Calculated properties

Crystal	Space group	System	Functional	Result
Zr$_{12}$Co$_5$Bi	#71	-	DFT (r2SCAN)	net spin moment (with spin-orbit coupling) 3.92 μB per formula unit
C$_{14}$H$_{20}$Br$_3$IN$_2$	#15	neutral $\mathrm{V_{H}}$, 8f (0.08, 0.14, 0.57), under hydrogen-rich growth conditions	r2SCAN+rVV10	unrelaxed formation energy 2.55 eV; change of net moment 1 μB
K$_2$CeBr$_4$Cl$_2$	#12	-	r2SCAN+rVV10 shifted to the HSE06 gap	refractive index at long wavelengths 1.85; electronic permittivity 3.42; refractive index at 589 nm 1.94; birefringence at long wavelengths 0.063; birefringence at 589 nm 0.096; onset of direct absorption at 1 per μm 2.88 eV
MnSc$_2$O$_4$	#227	-	r2SCAN+U	bulk over shear modulus 2.30; longitudinal sound speed 7.87 km/s; transverse sound speed 4.13 km/s; mean sound speed 4.62 km/s; Debye temperature 595 K; minimum lattice thermal conductivity 1.7 W/(m K)